Computed values

Mg2B3H13 (Cc) | a learned potential, harmonic, at constant volume, on a structure that the potential relaxed and DFT didn't | constant-volume heat capacity C_V at 298 K (MLIP, harmonic approximation): 180 J/(mol K)
SnCs2GeBr6 (P21/m) | a learned potential, harmonic, at constant volume, on a structure that the potential relaxed and DFT didn't | constant-volume heat capacity C_V at 298 K (MLIP, harmonic approximation): 245 J/(mol K)
potassium silver arsenide KAg2As (P4/nmm) | a learned potential, harmonic, at constant volume, on a structure that the potential relaxed and DFT didn't | constant-volume heat capacity C_V at 298 K (MLIP, harmonic approximation): 96.8 J/(mol K)
MgCa3SiO6 (R-3c), element: Ca | a learned potential, harmonic, at constant volume, on a structure that the potential relaxed and DFT didn't | constant-volume heat capacity C_V at 298 K (MLIP, harmonic approximation): 202 J/(mol K)
TlVI4 (P-1) | a learned potential, harmonic, at constant volume, on a structure that the potential relaxed and DFT didn't | constant-volume heat capacity C_V at 298 K (MLIP, harmonic approximation): 146.4 J/(mol K)
lanthanum nickel antimonide LaNi5Sb3 (Cmcm), element: La | a learned potential, harmonic, at constant volume, on a structure that the potential relaxed and DFT didn't | constant-volume heat capacity C_V at 298 K (MLIP, harmonic approximation): 212.4 J/(mol K)
Mg3B5H21 (Cc) | a learned potential, harmonic, at constant volume, on a structure that the potential relaxed and DFT didn't | constant-volume heat capacity C_V at 298 K (MLIP, harmonic approximation): 293 J/(mol K)
V2Ni5O8F4 (P-1), element: Ni | a learned potential, harmonic, at constant volume, on a structure that the potential relaxed and DFT didn't | constant-volume heat capacity C_V at 298 K (MLIP, harmonic approximation): 361 J/(mol K)
cadmium gallium aluminum sulfide Cd4Ga3Al5S16 (I-4) | a learned potential, harmonic, at constant volume, on a structure that the potential relaxed and DFT didn't | constant-volume heat capacity C_V at 298 K (MLIP, harmonic approximation): 605 J/(mol K)
LiH3SO5 (P1) | a learned potential, harmonic, at constant volume, on a structure that the potential relaxed and DFT didn't | constant-volume heat capacity C_V at 298 K (MLIP, harmonic approximation): 126 J/(mol K)
intermetallic CaMg2In (Fm-3m) | PET-OMat, harmonic, at constant volume, on a structure that the potential relaxed and DFT didn't | constant-volume heat capacity C_V at 298 K (MLIP, harmonic approximation): 95.6 J/(mol K)
BeB2C2 (Cc) | a learned potential, harmonic, at constant volume, on a structure that the potential relaxed and DFT didn't | constant-volume heat capacity C_V at 298 K (MLIP, harmonic approximation): 55.0 J/(mol K)
Na2Sn2O3 (P1), element: Na | a learned potential, harmonic, at constant volume, on a structure that the potential relaxed and DFT didn't | constant-volume heat capacity C_V at 298 K (MLIP, harmonic approximation): 149.8 J/(mol K)
intermetallic YTc2 (P63/mmc), at: M | PET-OMAD, harmonic, at constant volume, on a structure that the potential relaxed and DFT didn't | constant-volume heat capacity C_V at 298 K (MLIP, harmonic approximation): 71.4 J/(mol K)
intermetallic Hf2Ta5Ga (P4/mmm) | PET-OMat, harmonic, at constant volume, on a structure that the potential relaxed and DFT didn't | constant-volume heat capacity C_V at 298 K (MLIP, harmonic approximation): 194.4 J/(mol K)
intermetallic GaAl2 (R-3m) | a learned potential, harmonic, at constant volume, on a structure that the potential relaxed and DFT didn't | constant-volume heat capacity C_V at 298 K (MLIP, harmonic approximation): 70.2 J/(mol K)